crystal; space group; method; remark; net moment per formula unit [μB]
MgAl6O10; Cm; r2SCAN meta-GGA; -; 0.00
YbNi4Zn; F-43m; r2SCAN meta-GGA; "doubtful; 4f moments left out; another spin order may be lower"; 1.34
Y3GeN2; P6_3/mmc; r2SCAN+D4; -; 0.00
RuPdZn6; Fm-3m; r2SCAN meta-GGA; -; 0.00